Calculated properties

NiP<sub>2</sub>TeO<sub>8</sub> in P-1 was studied in r²SCAN+U, where its ΔE<sub>hull</sub> equals 57 meV atom⁻¹, its theoretical density equals 3.89 g/cm^3 and its DFT+SOC formation energy equals -1.905 eV per atom.

CaPt<sub>5</sub>Ge<sub>2</sub> in Immm was studied in DFT (r2SCAN), where its stiffness matrix element C<sub>11</sub> equals 203 GPa, its stiffness matrix element C<sub>12</sub> equals 123 GPa, its stiffness matrix element C<sub>13</sub> equals 127 GPa, its stiffness matrix element C<sub>22</sub> equals 337 GPa, its stiffness matrix element C<sub>23</sub> equals 140 GPa and its stiffness matrix element C<sub>33</sub> equals 225 GPa.

CsNa<sub>4</sub>Cu<sub>3</sub>F<sub>12</sub> in Im-3 was studied in DFT (r2SCAN), where its spontaneous magnetization equals 0.086 T and its Fermi-level spin polarization equals 100 %.

Within DFT (r2SCAN), a random substitutional alloy of Er<sub>0.75</sub>Gd<sub>0.25</sub>VO<sub>4</sub> in I4<sub>1</sub>/amd is found to have a heat of mixing of 1.4 meV atom⁻¹, an interaction parameter Ω of 0.046 eV per shared site, a net spin moment μ<sub>spin</sub> not counting the erbium 4f electrons of 0.00 μ_B/atom, a theoretical density of 5.89 g/cm^3 and an excess volume over the linear Vegard interpolation between end members of 0.0 %.

Within r²SCAN+rVV10, C13H13BrO4S in P-1 is found to have a m*<sub>h</sub> (21° off [10−1]) of 1.8 m₀, a m*<sub>h</sub> (12° off [101]) of 5.7 m₀ and a m<sub>h</sub>* (3° from b*) of 27 m₀.

Within r²SCAN+rVV10, C<sub>10</sub>H<sub>6</sub>N<sub>4</sub>O<sub>5</sub>Zn in P-1 is found to have an electron occupation of the 2p subshell per nitrogen atom of 3.3, a mean energy of the filled nitrogen 2p states measured from the valence band edge of -5.48 eV, an electron occupation of the 1s subshell per hydrogen atom of 0.5 and a mean energy of the filled hydrogen 1s states measured from the valence band edge of -7.65 eV.

LiTlTcCl<sub>6</sub> in P-31c was studied in r²SCAN+rVV10, where its magnitude of e²qQ/h at the Cl site equals 29.5 MHz and its highest nuclear quadrupole resonance frequency of chlorine equals 14.9 MHz.

Within DFT (r2SCAN), LaTi<sub>2</sub>CoPd in I4mm is found to have a wavenumber of the lowest-lying optical phonon at the Brillouin zone centre (negative if imaginary) of 109.1 cm^-1.

Within G0W0 from r²SCAN (with r²SCAN's spin-orbit coupling added), Cd<sub>3</sub>Sn<sub>2</sub>TeI<sub>4</sub>Br<sub>4</sub> in P-3m1 is found to have a calculated direct bandgap E<sub>g</sub>,dir (G0W0 with SOC) of 1.26 eV and a calculated minimum direct gap minus fundamental gap from G0W0 with spin-orbit coupling of 0.00 eV.

Mobile electrons in InGaTeO<sub>6</sub> in P-31c was studied in r²SCAN+SOC, where its 300 K Seebeck coefficient when doped to 1e+18 carriers per cubic centimeter equals -317 μV/K, its 300 K Seebeck coefficient when doped to 1e+19 carriers per cubic centimeter equals -139 μV/K and its 300 K Seebeck coefficient when doped to 1e+20 carriers per cubic centimeter equals -36 μV/K.

CdInSbS in R3m (calculated at 300 K) was studied in r²SCAN+rVV10, where its frequency below which phonons contribute 50% of κ<sub>L</sub> equals 29 cm^-1 and its frequency below which phonons contribute 90% of κ<sub>L</sub> equals 58 cm^-1.

the Ga<sub>0.0625</sub>In<sub>0.9375</sub>As/InP<sub>0.6875</sub>As<sub>0.3125</sub> heterojunction (substrate: InP<sub>0.9375</sub>Sb<sub>0.0625</sub>(001)) was studied in HSE06+SOC, where its conduction-band edge of the second layer above that of the first layer equals 0.320 eV, its valence-band edge of the first layer above that of the second layer equals 0.351 eV, its calculated band gap of the first layer equals 0.342 eV and its calculated band gap of the second layer equals 1.01 eV.